{"formula": "LaTe2S", "sg": "Cmcm", "xc": "optB86b-vdW", "unit cell volume (16 atoms) [Å³]": 455.4}
{"formula": "K2Au2ZrTe4", "sg": "C222", "xc": "SCAN+rVV10", "unit cell volume [Å³]": 563.2, "number of atoms in the cell": 18}
{"formula": "Cs2HfF4Br2", "sg": "C2/m", "xc": "GGA-PBEsol", "unit cell volume (18 atoms) [Å³]": 498.5}
{"formula": "B1 YS", "xc": "r²SCAN", "unit cell volume [Å³]": 168.7, "number of atoms in the cell": 8}
{"formula": "Mg3MoN4 (magnesium molybdenum nitride)", "sg": "Pmn21", "xc": "GGA-PBEsol", "unit cell volume (16 atoms) [Å³]": 204.1}
{"formula": "ScMn2Al5", "sg": "I4/mmm", "xc": "r²SCAN", "unit cell volume (Z = 2) [Å³]": 247.8, "volume per atom [Å³]": 15.48}
{"formula": "RbLiPdAs2 (rubidium lithium palladium arsenide)", "sg": "Cmcm", "xc": "r²SCAN", "unit cell volume [Å³]": 472.8, "number of formula units Z": 4, "volume per atom [Å³]": 23.64}
{"formula": "MgTi2S2Se2", "sg": "C2/m", "xc": "SevenNet-0 (machine-learned potential)", "unit cell volume (Z = 2) [Å³]": 269.5, "volume per atom [Å³]": 19.25}
{"formula": "InGaAl6Sb8 (indium gallium aluminum antimonide)", "sg": "Cm", "xc": "GGA-PBEsol", "unit cell volume [Å³]": 955.2, "number of atoms in the cell": 32}
{"formula": "Bi2In4SeTe8", "sg": "Cm", "xc": "PBE+D3(BJ)", "unit cell volume (30 atoms) [Å³]": 925.3}
{"formula": "NaPaI4 (sodium protactinium iodide)", "sg": "C2/m", "xc": "r2SCAN+rVV10", "unit cell volume (Z = 2) [Å³]": 473.9}
{"formula": "Mn2FeAl3 intermetallic", "sg": "P4/mmm", "xc": "GGA-PBEsol", "unit cell volume (6 atoms) [Å³]": 73.14}
{"formula": "hexagonal WO3", "sg": "P6/mmm", "xc": "CHGNet 0.3.0 (machine-learned potential)", "unit cell volume (Z = 3) [Å³]": 188.6}
{"formula": "SrAs (strontium arsenide)", "sg": "P-62m", "xc": "r2SCAN+rVV10", "unit cell volume (Z = 6) [Å³]": 366.4}
{"formula": "BaZrWN4 (barium zirconium tungsten nitride)", "sg": "P21/m", "xc": "PET-OMAD-S (machine-learned potential)", "unit cell volume (14 atoms) [Å³]": 234.0, "volume per atom [Å³]": 16.72}
{"formula": "rammelsbergite (NiAs2)", "sg": "Pnnm", "xc": "r²SCAN", "unit cell volume (6 atoms) [Å³]": 97.46}
{"formula": "Ge2Te2Se", "sg": "Cmc21", "xc": "SG4", "unit cell volume [Å³]": 494.3, "number of atoms in the cell": 20}
{"formula": "B2NSb", "sg": "P-6m2", "xc": "r2SCAN+rVV10", "unit cell volume [Å³]": 62.38, "number of formula units Z": 1}
{"formula": "InAs (indium arsenide)", "sg": "P4/mmm", "xc": "GGA-PBEsol", "unit cell volume [Å³]": 46.06, "number of atoms in the cell": 2, "volume per atom [Å³]": 23.03}
{"formula": "chernovite-(Y) (YAsO4)", "xc": "LDA", "unit cell volume [Å³]": 303.1, "number of atoms in the cell": 24}
{"formula": "CuSn2Sb3", "sg": "P3m1", "xc": "r²SCAN", "unit cell volume [Å³]": 167.9, "number of formula units Z": 1}
{"formula": "2H-WSSe", "sg": "P63mc", "xc": "PET-OMat-S+D3(BJ) (machine-learned potential)", "unit cell volume (6 atoms) [Å³]": 112.3, "volume per atom [Å³]": 18.71}
{"formula": "BiSbTe5", "sg": "Cm", "xc": "r2SCAN+D3(BJ)", "unit cell volume [Å³]": 527.3, "number of atoms in the cell": 14, "volume per atom [Å³]": 37.66}
{"formula": "Ta2W3Nb2 intermetallic", "sg": "R-3m", "xc": "SCAN", "unit cell volume (hexagonal axes) [Å³]": 349.2, "number of atoms in the cell": 21}